First-principles data

[r2SCAN+rVV10] amorphous Zr81Al13La6 oxide (remark: a learned potential made the glass): density = 5.393 g/cm³, Young's modulus = 140.255 GPa, mean coordination of the cations = 6.395, mean bond length = 2.133 Å, formation energy = -3.635 eV/atom
[DFT (PBEsol)] LuBrI2 [P21/m, No. 11], in the LaBrI2 lattice: lowest optical phonon at the zone centre (negative if imaginary) = 25.97 cm⁻¹, mean electronic relative permittivity = 5.494, long-wavelength refractive index (mean over directions) = 2.344
[r2SCAN with HSE06's shift] amorphous In67Al33 oxide (remark: a learned potential made the glass): refractive index at 633 nm = 1.973
[GAM] BaNi4O8 [R-3m, No. 166]: density of states within about 0.4 eV of the Fermi level = 0.587 states/eV per atom, spin polarisation near the Fermi level = 16.97 %, largest spin moment on one atom = 1.381 μB
[HISS] Zr3In, (0001) thin film, thickness of about 10 Å, with substitution of the outermost In by Pb: theoretical band gap = 0.00 eV
[DFT (r2SCAN)] CaMg4In5 [P4/mmm, No. 123]: interband ε2 (0.5 eV) = 102, interband ε2 (0.75 eV) = 74, interband ε2 (1 eV) = 41, interband ε2 (1.25 eV) = 23, interband ε2 (1.5 eV) = 14, interband ε2 (2 eV) = 16
[r2SCAN+rVV10] melt-quenched amorphous Hf0.58La0.21Si0.21Ox (remark: a learned potential made the glass): mean Born charge (Hf) = 4.80 e, mean Born charge (La) = 4.23 e, mean Born charge (O) = -2.34 e, mean Born charge (Si) = 3.45 e
[HSE06+BSE] alpha-quartz GeO2 [P3121, No. 152], uniaxial strain ∥ [0001]: -1%: binding energy of the lowest direct exciton = 0.814 eV, energy of the lowest bright exciton = 4.818 eV, refractive index at 589 nm with excitons = 1.801; vs measured: unstrained GeO2 (quartz, P3121): refractive index 1.735